Simulation summary

ScTa<sub>4</sub>C<sub>5</sub> (R-3m)
functional: r2SCAN
enthalpy of formation: -0.76 eV per atom

LaNi<sub>4</sub>Au (F-43m)
functional: r2SCAN
EFG tensor eigenvalue V<sub>zz</sub> for La: 0.00 ×10²¹ V/m²
EFG tensor eigenvalue V<sub>zz</sub> for Ni: -0.82 ×10²¹ V/m²
(V<sub>xx</sub> − V<sub>yy</sub>)/V<sub>zz</sub> at the Ni site: 0.00
abs(C<sub>Q</sub>) for Ni: 3.23 MHz
highest ν<sub>NQR</sub>(Ni): 1.61 MHz
EFG tensor eigenvalue V<sub>zz</sub> for Au: 0.00 ×10²¹ V/m²

Y<sub>2</sub>Cr<sub>2</sub>CSi<sub>2</sub> (C2/m)
functional: PBEsol
enthalpy of formation: -0.62 eV per atom

In<sub>2</sub>S<sub>3</sub> (Cc)
functional: r2SCAN+rVV10 and r2SCAN
remark: signs depend on the cell's orientation
piezoelectric charge coefficient d11: -7.3 pC/N
piezoelectric charge coefficient d12: 7.6 pC/N
piezoelectric charge coefficient d13: 0.7 pC/N
piezoelectric charge coefficient d15: -6.8 pC/N
piezoelectric charge coefficient d24: 3.0 pC/N
piezoelectric charge coefficient d26: 17.2 pC/N

Ca<sub>4</sub>Th<sub>3</sub>UN<sub>8</sub> (R-3m)
functional: r2SCAN
EFG tensor eigenvalue V<sub>zz</sub> for Th: 36.9 ×10²¹ V/m²
(V<sub>xx</sub> − V<sub>yy</sub>)/V<sub>zz</sub> at the Th site: 0.29
abs(C<sub>Q</sub>) for Th: 2775 MHz
highest ν<sub>NQR</sub>(Th): 820 MHz

CuZnSi<sub>2</sub>O<sub>6</sub> (C2/c)
functional: HSE06
calculated E<sub>g</sub>^dir: 4.04 eV

Ba<sub>3</sub>Zn<sub>3</sub>Ge<sub>2</sub> (Cmcm)
functional: r2SCAN
CIE 1976 lightness: 72
a* value: 3
b* coordinate in CIELAB colour space: 1
C*: 3

C<sub>9</sub>H<sub>11</sub>NOS (P-1)
functional: r2SCAN+rVV10
stiffness coefficient c<sub>24</sub>: -1.1 GPa
stiffness coefficient c<sub>25</sub>: -0.1 GPa
stiffness coefficient c<sub>26</sub>: 0.8 GPa
stiffness coefficient c<sub>34</sub>: 5.0 GPa
stiffness coefficient c<sub>35</sub>: -3.2 GPa
stiffness coefficient c<sub>36</sub>: -1.7 GPa

tetragonal LaC<sub>2</sub>, gap: HSE06
functional: Meep, on r2SCAN
two-pitch best-focus delta of the mask: 14.0 nm
photomask dense-line image contrast: 100 %

Ca<sub>2</sub>CdAs<sub>2</sub> (Cmc2<sub>1</sub>)
functional: r2SCAN+rVV10 and r2SCAN
mean longitudinal optical phonon energy: 27 meV

CaMnP2O7 (P-1, No. 2), for T = 300 K
functional: r2SCAN+U
a-axis lattice thermal conductivity: 2.4 W/m·K
LTC along the b-axis: 1.9 W/m·K
phonon thermal conductivity parallel to c: 2.6 W/m·K

SnPbBi<sub>2</sub>O<sub>4</sub>Cl<sub>2</sub> (Amm2)
functional: r2SCAN
theoretical density: 7.568 g cm⁻³
mean nearest-neighbor separation: 2.461 Å
lattice parameter a: 5.564 Å
lattice constant b: 5.580 Å
lattice constant c: 12.42 Å
average distance from Bi to its 4 nearest neighbors: 2.252 Å

HfTaSe<sub>3</sub>Te (P3m1)
functional: vdW-DF
enthalpy of formation: -0.96 eV per atom

LaAgMo2O8 (I-4)
functional: HSE06
enthalpy of formation: -2.18 eV per atom

Cs2RbMn3Cl9 (R-3m)
functional: r2SCAN+U+rVV10
n(Cs 5p) per atom summed over filled states: 6.0
Cs 5p-band center vs. VBM (occupied states): -6.60 eV
n(Rb 4p) per atom summed over filled states: 6.0
Rb 4p-band center vs. VBM (occupied states): -9.54 eV
n(Mn 3d) per atom summed over filled states: 5.2
Mn 3d-band center vs. VBM (occupied states): -2.72 eV

MnSnS<sub>4</sub> (P2/m)
functional: MS-PBEl
density of states within about 0.2 eV of the Fermi energy: 0.052 states/eV per atom
spin polarization ratio near the Fermi energy: 24.36 %
maximum atom-resolved spin moment: 3.091 μB

inverse perovskite Ca<sub>3</sub>SnO, (110)-plane biaxial strain: +1.5%
functional: PET-OMat-S+D3(BJ) (machine-learned potential)
lowest ω<sub>opt</sub>(Γ) (< 0 if imaginary): 107.4 cm^-1

Sr<sub>2</sub>ZnAsP (Cmc2<sub>1</sub>)
functional: r2SCAN+rVV10 and r2SCAN
mean longitudinal optical phonon energy: 26 meV

RuRh<sub>3</sub>In<sub>4</sub> (P4/mmm)
functional: r2SCAN
ρ × λ (worst axis): 23.4 ×10⁻¹⁶ Ω m²

AgMgGaSe<sub>3</sub> (Cm), Mg vacancy (VMg), in the growth environment that most promotes this defect
functional: r2SCAN+rVV10 with HSE06 band edges
remark: further charges may be stable
formation energy at the VBM for charge state -1: 1.37 eV
formation energy at the VBM for charge state -2: 2.00 eV

delafossite CuCoO<sub>2</sub> (R-3m), for T = 300 K
functional: r2SCAN+U
third-order anharmonic force in classically sampled thermal configurations as a percent of the harmonic force: 14
percentage contribution of four-phonon processes to the scattering of heat-carrying phonons: 12
100 × κ<sub>C</sub>/(κ<sub>P</sub> + κ<sub>C</sub>): 0.00

Mn<sub>3</sub>CrTe<sub>4</sub> (P-3m1)
functional: r2SCAN
enthalpy of formation: -0.48 eV per atom

full-Heusler ZrCo<sub>2</sub>Ga (Fm-3m), (001)-plane biaxial strain: +1%
functional: LDA
density of states within about 0.2 eV of the Fermi energy: 0.738 states/eV per atom
mean Fermi speed: 2.546 10⁵ m/s
spin polarization ratio near the Fermi energy: 20.08 %
maximum atom-resolved spin moment: 0.378 μB
E<sub>MCA</sub> (positive: easy axis, negative: easy plane): -0.011 meV/atom
K<sub>MCA</sub> (> 0 for an easy axis): -0.140 MJ/m³

K<sub>2</sub>MnO<sub>3</sub> (Cmcm)
functional: r2SCAN
site magnetic moment (max.): 2.27 μB
spontaneous magnetization: 0.00 T
E(lowest non-FM order) − E(FM): -21 meV per magnetic atom